Calculated properties

Formula  Symmetry  Method  Result
Ti<sub>10</sub>Sn<sub>7</sub>  P-31m, trigonal  r2SCAN meta-GGA  E<sub>hull</sub> 1 meV/atom; E<sub>coh</sub> per atom 4.49 eV/atom; N(E<sub>F</sub>) 0.61 per eV per atom; bare Sommerfeld coefficient 24.6 mJ/(mol K²); ρ 6.68 g/cc; ΔH<sub>f</sub> (incl. SOC) -0.392 eV/atom
Ti<sub>3</sub>Ir<sub>5</sub>  Cmmm, orthorhombic  r2SCAN meta-GGA  E<sub>hull</sub> 0.0 meV/atom; E<sub>coh</sub> per atom 7.10 eV/atom; N(E<sub>F</sub>) 0.46 per eV per atom; bare Sommerfeld coefficient 8.72 mJ/(mol K²); ρ 15.69 g/cc; ΔH<sub>f</sub> (incl. SOC) -0.881 eV/atom
CsCoFe<sub>2</sub>Cl<sub>8</sub>  P-1, triclinic  r2SCAN+U+rVV10  E<sub>hull</sub> 94 meV/atom; N(E<sub>F</sub>) 0.64 per eV per atom; bare Sommerfeld coefficient 18.1 mJ/(mol K²); ρ 2.98 g/cc
C8H4Cl2CuN2S4  C2/m  r2SCAN+rVV10  E<sub>hull</sub> 301 meV/atom; E<sub>coh</sub> per atom 4.72 eV/atom; N(E<sub>F</sub>) 0.21 per eV per atom; bare Sommerfeld coefficient 10.3 mJ/(mol K²); ρ 2.22 g/cc
Ca<sub>3</sub>PtIn<sub>5</sub>  P-62m, hexagonal  r2SCAN meta-GGA  E<sub>hull</sub> 44 meV/atom; E<sub>coh</sub> per atom 3.32 eV/atom; N(E<sub>F</sub>) 0.37 per eV per atom; bare Sommerfeld coefficient 7.74 mJ/(mol K²); ρ 6.52 g/cc; ΔH<sub>f</sub> (incl. SOC) -0.664 eV/atom
LaNiRhGaSn  P4/nmm, tetragonal  r2SCAN meta-GGA  E<sub>hull</sub> 41 meV/atom; E<sub>coh</sub> per atom 4.72 eV/atom; N(E<sub>F</sub>) 0.67 per eV per atom; bare Sommerfeld coefficient 7.90 mJ/(mol K²); ρ 8.33 g/cc; ΔH<sub>f</sub> (incl. SOC) -0.700 eV/atom
Y<sub>2</sub>CoAl<sub>3</sub>  R-3m, rhombohedral  r2SCAN meta-GGA  E<sub>hull</sub> 32 meV/atom; E<sub>coh</sub> per atom 4.42 eV/atom; N(E<sub>F</sub>) 0.53 per eV per atom; bare Sommerfeld coefficient 7.50 mJ/(mol K²); ρ 4.63 g/cc
CaY<sub>2</sub>Ir<sub>2</sub>  P4/mbm, tetragonal  r2SCAN meta-GGA  E<sub>hull</sub> 80 meV/atom; E<sub>coh</sub> per atom 5.55 eV/atom; N(E<sub>F</sub>) 0.50 per eV per atom; bare Sommerfeld coefficient 5.85 mJ/(mol K²); ρ 8.79 g/cc; ΔH<sub>f</sub> (incl. SOC) -0.608 eV/atom